Computed values

Calculations on Co2Ni2Ir in C2/m with r2SCAN yield a shortest Co–Co distance of 2.45 Å, a shortest Ni–Ni distance of 2.50 Å and a closest Co–Ir contact distance of 2.52 Å.
Calculations on C12H8IN3 in #2 with r2SCAN+rVV10 yield a closest C–H contact distance of 1.08 Å, a shortest N–N distance of 1.18 Å, a shortest C–C distance of 1.38 Å and a closest C–I contact distance of 2.11 Å.
Calculations on WMo2S6 (tungsten molybdenum sulfide) in #187 with r2SCAN+rVV10 yield a closest Mo–S contact distance of 2.40 Å and a closest W–S contact distance of 2.41 Å.
With r2SCAN+U, we obtain for NaCuPO4 in P212121 a closest P–O contact distance of 1.53 Å, a closest Cu–O contact distance of 1.91 Å and a closest Na–O contact distance of 2.42 Å.
Calculations on PaSb2 (protactinium antimonide) in #129 with r2SCAN+rVV10 yield a shortest Sb–Sb distance of 3.05 Å and a closest Pa–Sb contact distance of 3.14 Å.
Calculations on C20H10F10 in P-1 with r2SCAN+rVV10 yield a closest C–H contact distance of 1.08 Å, a shortest C–C distance of 1.25 Å and a closest C–F contact distance of 1.33 Å.